Task: estimate the DFT (r2SCAN) result for a (1 0 0)-oriented surface of ordered Sr0.5Ca0.5Te2 (P4/nbm, No. 125) (10.3 Å thick film).
Answer: surface energy per unit area 0.43 J/m²

Q: What does DFT (r2SCAN) give for a (1 1 -3)-oriented surface of TiMgTm2O6 (P21/c, No. 14)?
A: The surface energy per unit area is 1.49 J/m².

Q: What does r2SCAN+rVV10 give for a (11-23)-oriented surface of ordered CsIn0.5Ga0.5F3 (R3, No. 146)?
A: The surface energy per unit area is 0.39 J/m².

Task: estimate the DFT (r2SCAN) result for a (0 0 1)-oriented surface of tin(II) oxide carbodiimide (Pccn, No. 56) (top layer a half-occupied layer of O, then N).
Answer: surface energy per unit area 0.42 J/m²

Q: What does DFT (r2SCAN) give for a (1 0 2)-oriented surface of ordered ScGa0.5Al0.5O3 (P21/c, No. 14)?
A: The surface energy per unit area is 1.62 J/m².

Q: What does DFT (r2SCAN) give for the (10-1) surface of Lu6Ge4O17 (P2/c) (ending in O (out of LuO3) over O, Ge, Lu, 2 O, LuO2 (out of LuO3) and LuO)?
A: The surface energy per unit area is 1.32 J/m².

Q: What does r2SCAN+D4 give for a (0 0 1)-oriented surface of tellurium disulfide (P212121, No. 19)?
A: The surface energy per unit area is 0.06 J/m².

Q: What does DFT (r2SCAN) give for a (3 1 -1)-oriented surface of Fe4MnGe6 (C2, No. 5)?
A: The surface energy per unit area is 1.22 J/m².